DFT results

Within DFT (r2SCAN), Ti3V3Ga2 (No. 155) is found to have a field gradient Vzz (Ti) of 3.67 ×10²¹ V/m², a field gradient's asymmetry (Ti) of 0.13, a quadrupole coupling size (Ti) of 21.9 MHz, a highest NQR line (Ti) of 4.69 MHz, a field gradient Vzz (V) of 3.62 ×10²¹ V/m² and a field gradient's asymmetry (V) of 0.36.
Within DFT (r2SCAN), Sc3HfGa4 (No. 51) is found to have a field gradient Vzz (Hf) of 6.28 ×10²¹ V/m², a field gradient's asymmetry (Hf) of 0.55, a quadrupole coupling size (Hf) of 512 MHz and a highest NQR line (Hf) of 106 MHz.
Within r²SCAN+rVV10, Y8CP3Te4 (No. 166) is found to have a field gradient Vzz (C) of 0.11 ×10²¹ V/m², a field gradient's asymmetry (C) of 0.00, a field gradient Vzz (P) of -0.47 ×10²¹ V/m² and a field gradient's asymmetry (P) of 0.05.
Co3Ru (No. 139) was studied in DFT (r2SCAN), where its field gradient Vzz (Ru) equals -0.85 ×10²¹ V/m², its field gradient's asymmetry (Ru) equals 0.00, its quadrupole coupling size (Ru) equals 9.42 MHz and its highest NQR line (Ru) equals 2.83 MHz.
Within DFT (r2SCAN), Ba2Pd6GaBi (No. 12) is found to have a field gradient Vzz (Ba) of 2.95 ×10²¹ V/m², a field gradient's asymmetry (Ba) of 0.19, a quadrupole coupling size (Ba) of 16.8 MHz, a highest NQR line (Ba) of 8.46 MHz, a field gradient Vzz (Ga) of -13.4 ×10²¹ V/m² and a field gradient's asymmetry (Ga) of 0.06.
Rb3NaAg2H6 (P-3m1) was studied in DFT (r2SCAN), where its field gradient Vzz (Na) equals -0.193 ×10²¹ V/m², its field gradient's asymmetry (Na) equals 0.00, its quadrupole coupling size (Na) equals 0.485 MHz, its highest NQR line (Na) equals 0.243 MHz, its field gradient Vzz (Ag) equals 36.1 ×10²¹ V/m² and its field gradient's asymmetry (Ag) equals 0.00.
Hf4CrZn3 (No. 123) was studied in DFT (r2SCAN), where its field gradient Vzz (Cr) equals 1.02 ×10²¹ V/m², its field gradient's asymmetry (Cr) equals 0.00, its quadrupole coupling size (Cr) equals 3.71 MHz and its highest NQR line (Cr) equals 1.86 MHz.
Ag5Cr2F12 (No. 12) was studied in r²SCAN+U, where its field gradient Vzz (Cr) equals -7.07 ×10²¹ V/m², its field gradient's asymmetry (Cr) equals 0.38, its quadrupole coupling size (Cr) equals 25.6 MHz and its highest NQR line (Cr) equals 13.1 MHz.
Fe2Rh5Al (No. 55) was studied in DFT (r2SCAN), where its field gradient Vzz (Fe) equals -1.87 ×10²¹ V/m², its field gradient's asymmetry (Fe) equals 0.44, its field gradient Vzz (Al) equals 1.08 ×10²¹ V/m², its field gradient's asymmetry (Al) equals 0.18, its quadrupole coupling size (Al) equals 3.84 MHz and its highest NQR line (Al) equals 1.14 MHz.
Within r²SCAN+U, Mn2HfSnO6 (R3) is found to have a field gradient Vzz (Hf) of 3.51 ×10²¹ V/m², a field gradient's asymmetry (Hf) of 0.00, a quadrupole coupling size (Hf) of 286 MHz, a highest NQR line (Hf) of 61.3 MHz, a field gradient Vzz (Sn) of 1.35 ×10²¹ V/m² and a field gradient's asymmetry (Sn) of 0.00.
Rb3K2TlBr6 (No. 12) was studied in r²SCAN+rVV10, where its field gradient Vzz (K) equals 0.28 ×10²¹ V/m², its field gradient's asymmetry (K) equals 0.02, its quadrupole coupling size (K) equals 0.408 MHz, its highest NQR line (K) equals 0.204 MHz, its field gradient Vzz (Tl) equals 1.35 ×10²¹ V/m² and its field gradient's asymmetry (Tl) equals 0.54.
Within DFT (r2SCAN), HfTiMnIn (No. 99) is found to have a field gradient Vzz (In) of -6.10 ×10²¹ V/m², a field gradient's asymmetry (In) of 0.00, a quadrupole coupling size (In) of 114 MHz and a highest NQR line (In) of 19.0 MHz.
Within DFT (r2SCAN), LaMo6Se8 (R-3) is found to have a field gradient Vzz (La) of -10.1 ×10²¹ V/m², a field gradient's asymmetry (La) of 0.00, a quadrupole coupling size (La) of 50.1 MHz, a highest NQR line (La) of 10.7 MHz, a field gradient Vzz (Mo) of -3.21 ×10²¹ V/m² and a field gradient's asymmetry (Mo) of 0.50.
Within DFT (r2SCAN), Sc12Cu6Ga (No. 204) is found to have a field gradient Vzz (Sc) of -1.65 ×10²¹ V/m², a field gradient's asymmetry (Sc) of 0.26, a quadrupole coupling size (Sc) of 8.77 MHz, a highest NQR line (Sc) of 1.87 MHz, a field gradient Vzz (Cu) of 7.67 ×10²¹ V/m² and a field gradient's asymmetry (Cu) of 0.97.
Within r²SCAN+U, CsFePuCl6 (C2) is found to have a field gradient Vzz (Cs) of -5.38 ×10²¹ V/m², a field gradient's asymmetry (Cs) of 0.11, a quadrupole coupling size (Cs) of 0.446 MHz, a highest NQR line (Cs) of 0.096 MHz, a field gradient Vzz (Fe) of 19.0 ×10²¹ V/m² and a field gradient's asymmetry (Fe) of 0.03.
Within r²SCAN+rVV10, C11H8Cl2N2OS (No. 2) is found to have a field gradient Vzz (O) of -14.6 ×10²¹ V/m², a field gradient's asymmetry (O) of 0.12, a quadrupole coupling size (O) of 9.03 MHz, a highest NQR line (O) of 2.70 MHz, a field gradient Vzz (S) of 16.7 ×10²¹ V/m² and a field gradient's asymmetry (S) of 0.54.